Calculated properties

With DFT (r2SCAN), we obtain for CaLaSeS in P4mm a volume of the unit cell (8 atoms) of 208.1 Å³ and a volume per atom of 26.02 Å³.
With vdW-DF-cx, we obtain for RbNaPo in P4/nmm a unit cell volume of 238.7 Å³ and a number of formula units Z of 2.
With r²SCAN+rVV10, we obtain for InO(NO3) in I-4 a unit cell volume (Z = 8) of 615.8 Å³.
With r²SCAN+rVV10, we obtain for NbF4 (niobium tetrafluoride) in I4/mmm a volume of the unit cell of 130.9 Å³, a number of formula units Z of 2 and a volume per atom of 13.09 Å³.